compound, symmetry, system, functional, result
Nb1.25Fe0.75O5, C2/c, random alloy, r2SCAN, mean first-shell distance R for Nb–O pairs 2.00 Å; mean first-shell distance R for Fe–O pairs 1.86 Å
Hf0.9Zr0.1O2, "P2_1/c, #14", random alloy, r2SCAN, mean first-shell distance R for Zr–O pairs 2.16 Å; mean first-shell distance R for Hf–O pairs 2.15 Å